Simulation summary

Calculations on Ba4InPu3O12 (No. 2) with r²SCAN+U yield a total magnetic moment per atom of 0.15 μB per atom.
Calculations on Yb3Ir4Ge13 (Pm-3n) with r²SCAN yield a total magnetic moment per atom of 0.02 μB per atom.
Calculations on Mn3Pb (Cmcm) with r²SCAN yield a total magnetic moment per atom of 1.03 μB per atom.
Calculations on a (100)-oriented surface of TiNbO4 (No. 51) (5.8 Å thick layer) with GGA-PBEsol yield a total magnetic moment per atom of 0.05 μB per atom.